| Compound | Space group | Method | Result |
|---|---|---|---|
| Cs3Li2PuBr9 | P-3m1 | r2SCAN+rVV10 | unit cell volume (15 atoms) 497.6 Å³ |
| alpha-Sr3P2O8 | R-3m | MACE-MPA-0 (machine-learned potential) | cell volume (hexagonal axes, Z = 3) 517.2 Å³ |
| SrMoPO2 | P4/mmm | GGA-PBEsol | volume of the unit cell (5 atoms) 76.92 Å³ |
| half-Heusler TiNiSn | F-43m | optB86b-vdW | volume of the unit cell 206.0 Å³; number of atoms in the cell 12; volume per atom 17.17 Å³ |
| Ba3Er2O5Cl2 | I4/mmm | r²SCAN | unit cell volume (24 atoms) 477.1 Å³ |
| Li10Fe9O19 | P-1 | r2SCAN+U | volume of the conventional unit cell 339.0 Å³; number of atoms in the cell 38; volume per atom 8.920 Å³ |
| Ga3AlAs4 | Cm | LDA | unit-cell volume 355.2 Å³; number of formula units Z 2 |
| Zr2TiS3H3Cl3 | Cm | LDA | unit cell volume 362.2 Å³; number of atoms in the cell 24; volume per atom 15.09 Å³ |
| Si3CGe2 | P3m1 | GGA-PBEsol | volume of the unit cell 104.7 Å³; number of formula units Z 1 |
| Ta3VO10 | P-4 | GGA-PBE | volume of the conventional unit cell (Z = 1) 194.1 Å³ |
| Mg3Br4Cl2 | C2/m | r2SCAN+rVV10 | unit cell volume (18 atoms) 453.1 Å³ |
| SrCaPb2Te4 | P2/m | GGA-PBEsol | volume of the conventional unit cell 270.1 Å³; number of formula units Z 1 |
| K4Nb6O13 | I4/mmm | r²SCAN | cell volume V 638.5 Å³; number of formula units Z 2; volume per atom 13.88 Å³ |
| TiGaH6 | R-3m | GGA-PBEsol | cell volume V (hexagonal axes, 24 atoms) 151.8 Å³ |
| TaSnSe2 | P-6m2 | HISS | volume of the unit cell (4 atoms) 92.58 Å³ |
| Y3Pd2 | P4/mbm | r²SCAN | cell volume (10 atoms) 241.0 Å³ |
| SnHfMoS6 | P3m1 | rVV10 | unit cell volume (9 atoms) 193.9 Å³ |
| Al2Ti3Se8Br2 | R-3m | r2SCAN+rVV10 | unit cell volume (hexagonal axes) 1297 Å³; number of formula units Z 3 |
| ScInO3 | R-3 | SevenNet-l3i5 (machine-learned potential) | cell volume (hexagonal axes) 378.3 Å³; number of atoms in the cell 30 |
| TiN | - | PET-MAD-S 1.6 (machine-learned potential) | unit-cell volume (8 atoms) 76.30 Å³ |
| Sc3As2S | P-3m1 | MS0 | unit-cell volume 118.8 Å³; number of atoms in the cell 6 |
| Mg2VSe4F | Pm | r2SCAN+rVV10 | conventional cell volume (64 atoms) 1302 Å³ |
| SrCuInSe3 | P21/m | GGA-PBEsol | unit cell volume (Z = 2) 287.2 Å³; volume per atom 23.94 Å³ |
| TiIrO3 | R3c | MACE-MPA-0 (machine-learned potential) | unit cell volume (hexagonal axes, Z = 6) 318.4 Å³; volume per atom 10.61 Å³ |